Calculated properties

We ran r2SCAN, harmonic, at constant volume on monoclinic InGaAl2O6 (space group No. 15) and found that its constant-volume heat capacity at 298 K (r2SCAN, harmonic approximation) is 174 J/(mol K).
We ran PBEsol+DMFT on monoclinic HfNb (space group No. 11) and found that its γ is 7.092 mJ/(mol K²).
We ran r2SCAN+rVV10 on Ag4SbTe4 (space group C2/m) and found that its energy above hull (E_hull) is 79 meV/atom, its cohesive energy Ec is 2.84 eV/atom, its total DOS at the Fermi energy is 0.35 per eV per atom, its band-structure Sommerfeld coefficient γ_band is 7.38 mJ/(mol K²), its density ρ is 7.21 g/cm^3 and its SOC-corrected formation energy is -0.006 eV/atom.
When monoclinic Sc2CoGa2 (space group No. 12) is calculated with r2SCAN meta-GGA, the energy above hull (E_hull) is 56 meV/atom, the cohesive energy Ec is 4.22 eV/atom, the total DOS at the Fermi energy is 0.52 per eV per atom, the band-structure Sommerfeld coefficient γ_band is 6.15 mJ/(mol K²) and the density ρ is 5.51 g/cm^3.
We ran PBEsol+DMFT on NiCo3 (space group P4/mmm) and found that its γ is 145.20 mJ/(mol K²).
We ran PET-OMAD-S (machine-learned potential) on orthorhombic ordered Al0.5In0.5N (space group No. 31) and found that its lowest zone-centre optic mode frequency (negative when imaginary) is 101.7 1/cm, its mean linear thermal expansivity at room temperature is 3.323 ×10⁻⁶ K⁻¹, its Gruneisen gamma at room temperature is 0.689, its isobaric heat capacity at room temperature is 35.50 J/(mol K) and its entropy at 298.15 K is 33.42 J/(mol K).
When cubic La2AgZn6 (space group No. 225) is calculated with r2SCAN meta-GGA, the energy above hull (E_hull) is 94 meV/atom, the cohesive energy Ec is 2.44 eV/atom, the total DOS at the Fermi energy is 0.82 per eV per atom, the band-structure Sommerfeld coefficient γ_band is 17.37 mJ/(mol K²) and the density ρ is 7.00 g/cm^3.
We ran r2SCAN+U on monoclinic Mg2NiTa2O8 (space group No. 15) and found that its constant-volume heat capacity (Cv, 50 K) is 29 J/(mol K), its constant-volume heat capacity (Cv, 100 K) is 87 J/(mol K), its constant-volume heat capacity (Cv, 200 K) is 186 J/(mol K), its constant-volume heat capacity (Cv, 298 K) is 240 J/(mol K), its constant-volume heat capacity (Cv, 600 K) is 298 J/(mol K) and its constant-volume heat capacity (Cv, 1000 K) is 315 J/(mol K).